Computed values

Formula; Space group; Case; Theory; Remark; Result; expt.
monoclinic In1 Mg3 Rh1; C2/m, no. 12; -; r²SCAN; -; "absorption of a small sphere in water (400 to 700 nm) 16 μm²/μm³; absorption of a small sphere in water (700 to 1350 nm) 6.2 μm²/μm³"; -
CsNO2; P3121; K on Cs's site; r2SCAN with HSE06 band edges; -; "zero phonon line (electron capture at charge +1) 2.84 eV; relaxation energy (electron capture at charge +1) 1.55 eV; mean phonon energy (electron capture at charge +1) 117 meV; emission peak if radiative (electron capture at charge +1) 1.29 eV; emission width at 300 K (electron capture at charge +1) 1.02 eV"; -
orthorhombic Cu1 Pt1 Ti1; Cmcm, no. 63; -; r²SCAN; -; "electrons per atom (filled shells, Ti 3d) 2.9; band centre from the Fermi level (filled shells, Ti 3d) -2.56 eV; electrons per atom (filled shells, Pt 5d) 8.9; band centre from the Fermi level (filled shells, Pt 5d) -4.22 eV; electrons per atom (filled shells, Cu 3d) 9.7; band centre from the Fermi level (filled shells, Cu 3d) -3.34 eV"; -
Ag2MgSiSe4; I-42m; -; r2SCAN+rVV10; -; "field gradient Vzz (Ag) -4.61 ×10²¹ V/m²; field gradient's asymmetry (Ag) 0.00; field gradient Vzz (Mg) 1.30 ×10²¹ V/m²; field gradient's asymmetry (Mg) 0.00; quadrupole coupling size (Mg) 6.27 MHz; highest NQR line (Mg) 1.88 MHz"; -
wurtz-stannite AgCd2GaS4; -; at 300 K; r²SCAN; -; "frequency below which heat is carried (50%) 25 cm-1; frequency below which heat is carried (90%) 68 cm-1"; -
orthorhombic Ba2 Mn1 Sc1 Se5; Cmc21, no. 36; -; r2SCAN+rVV10; -; "mean Bader charge (Ba) 1.44 e; mean Bader charge (Mn) 1.09 e; mean Bader charge (Sc) 1.80 e; mean Bader charge (Se) -1.16 e"; -
monoclinic Ag2 Au1 Br8 Sr1; P2/m, no. 10; -; r2SCAN+rVV10; -; formation energy -0.74 eV per atom; -
tetragonal silver indium selenide; -; -; revTPSS; -; "lattice constant a 6.142 Å; lattice constant c 11.888 Å"; a = 6.102, c = 11.69 Å (chalcopyrite, 298 K)
orthorhombic Ba1 Cu1 Sb2 Sr1; Cmc21, no. 36; -; r²SCAN; -; formation energy -0.85 eV per atom; -
trigonal Ge4 Ni7 Ru1; P-3m1, no. 164; -; SevenNet-0 (machine-learned potential); -; lowest optical phonon at the zone centre (negative if imaginary) 37.76 cm⁻¹; -
Pt3Tc on amorphous SiO2; -; -; r2SCAN with HSE06 band edges; "a learned potential made the glass; doubtful"; hole barrier 4.31 eV; -
Zr3GeO8(001) (I-42m) covered by cadmium oxide (100) (Fm-3m); -; -; r2SCAN+rVV10 with HSE06 band edges; -; "valence offset (film less substrate) 1.77 eV; conduction offset (film less substrate) -3.07 eV"; -
tetragonal B1 C1 Ni1 Sc1; P4/nmm, no. 129; -; r²SCAN; metallic, and in good metals electrons carry most of the heat; "bulk over shear modulus 1.74; longitudinal sound speed 8.16 km/s; transverse sound speed 4.66 km/s; mean sound speed 5.17 km/s; Debye temperature 701 K; minimum lattice thermal conductivity 2.0 W/(m K)"; -
rhombohedral Al1 In1 S4 Se1 Zn2; R3m, no. 160; -; optB86b-vdW; -; net magnetic moment 0.00 μB per atom; -
orthorhombic Cd2 O4 Pt1; Pbam, no. 55; -; r²SCAN; -; calculated smallest direct gap 1.090 eV; -
monoclinic Hf1 In2 Se3; C2/m, no. 12; -; HSE06; -; "calculated least direct gap 1.19 eV; calculated band gap with spin-orbit coupling 0.94 eV"; -
tetragonal Ti1 W3; P4/mmm, no. 123; V_W^0, site 2e at 0 0.5 0.5, W-rich; r²SCAN; -; "unrelaxed formation energy 3.44 eV; change of net moment 0.0 μB"; -
trigonal Cr2 K3 Na1 O8; P-3m1, no. 164; -; r²SCAN; -; formation energy -2.14 eV per atom; -
film of ZrRh3(100) (Pm-3m) on copper zinc germanium selenide (001) (I-42m); -; -; r2SCAN+rVV10; -; "shortest distance across 2.42 Å; interface dipole 0.08 eV"; -
amorphous La18.18Si18.18O63.64 (at.%); -; S_O; HSE06; "this method failed its lab check; a learned potential made the glass"; "standard deviation over sites of the transition level above valence band (+2/+1) 0.40 eV; standard deviation over sites of the transition level above valence band (+1/0) 0.32 eV; standard deviation over sites of the transition level above valence band (0/-1) 0.25 eV; standard deviation over sites of the transition level above valence band (+2/0) 0.32 eV"; -
triclinic Ir5 Rh3 S2 Sb8 Se6; P1, no. 1; -; r2SCAN with the gap of HSE06, with independent particles; -; "film's extinction coefficient k at 365 nm 2.33; film's refractive index n at 365 nm 4.08"; -
tetragonal Dy1 Rh2 Si2; I4/mmm, no. 139; -; HSE06; -; "density of states within about 0.2 eV of the Fermi level 0.294 states/eV per atom; spin polarisation near the Fermi level 1.43 %; largest spin moment on one atom 5.067 μB"; ordered moment 9.9 μB (for Dy, neutron diffraction)
orthorhombic K1 Mn2 O7 Ti2; Imm2, no. 44; -; r2SCAN+U; -; net magnetic moment 0.00 μB per atom; -
hexagonal As1 Au1 Be1; P63mc, no. 186; -; BEEF-vdW; -; lowest optical phonon at the zone centre (negative if imaginary) 46.56 cm⁻¹; -
zavaritskite (bismuth oxyfluoride); -; gap: HSE06, wavelength: 589, thickness: 500; r2SCAN with spin-orbit coupling, by independent particles and with the shift to HSE06's gap; -; "spread of the onset of absorption between polarisations with spin-orbit coupling 0.68 eV; absorption coefficient at 589 nm with spin-orbit coupling 0 per μm; limiting solar efficiency of a film 500 nm thick with spin-orbit coupling 0.0 %; electronic permittivity by independent particles with spin-orbit coupling 4.73; Abbe number with spin-orbit coupling 24.0"; -
orthorhombic Al1 Ga6 In2; Cmmm, no. 65; -; r²SCAN; -; volume 20.5 Å³ per atom; -
monoclinic Al1 As2 In1 S2 Zn2(001) surface; P21, no. 4; -; r²SCAN; -; surface energy 0.54 J/m²; -
monoclinic Er2 O1 S2; P21/c, no. 14; at 600 K; r²SCAN; -; "lattice thermal conductivity (a) 1.8 W/(m K); lattice thermal conductivity (b) 2.2 W/(m K); lattice thermal conductivity (c) 1.9 W/(m K)"; -
tetragonal Pt9 Sn1 Ti2; P4/mmm, no. 123; -; anisotropic Eliashberg theory in r2SCAN; -; superconducting temperature by anisotropic Eliashberg theory in r2SCAN 0.0 K; -
MgZn3S3Te; P3m1; +6.75% shear strain between [0001] and [1-100]; PBEsol0; -; calculated smallest direct gap 1.911 eV; -
rhombohedral Mo2 Ta1 W2; R-3m, no. 166; substitutional vanadium on the W site, 1 in 14; r²SCAN; -; substitution energy -0.19 eV; -
Hf2ON2; P1; C on O's site, site 1a at 0.24 0.78 0.74; r2SCAN with HSE06 band edges; further charges may be stable; "transition level above valence band (0/-1) 0.62 eV; transition level below conduction band (0/-1) 2.53 eV; transition level above valence band (-1/-2) 1.23 eV; transition level below conduction band (-1/-2) 1.93 eV"; -